Compound & Symmetry & Method & Spin-only saturation magnetization μ₀M_s [T] & lab value \\
\hline
WNi₅Pt₆ & Immm & r2SCAN+SOC & 0.15 & - \\
triiron silicide & Immm & r2SCAN+SOC & 1.85 & Fe3Si (Fm-3m): saturation magnetisation = 1.24 T \\
CoIn₄ & Im-3m & r2SCAN+SOC & 0.16 & - \\
MnP-type cobalt monophosphide & - & r2SCAN+SOC & 0.15 & - \\